Formula & Space group & Case & Method & Remark & V/N [A^3/atom] \\
\hline
BiInSb2S6 & Imm2, orthorhombic & - & WC & doubtful: it relaxed to a cell whose proportions differ from the given one's by over 8% & 23 \\
YLuBi2O8 & P-1, triclinic & m/n superlattice, m = 2, n = 2 & DFT (PBEsol) & - & 13 \\